Computed values

1. Sc$_2$Te$_{2.688}$S$_{0.312}$ (space group #70), random solid solution: r2SCAN+rVV10 average Sc–Te nearest-neighbor distance 2.91 angstrom, average Sc–S nearest-neighbor distance 2.64 angstrom
2. (110)-oriented monoclinic FeNiSbAs surface (space group #11): DFT-r2SCAN specific surface energy 0.77 J/m²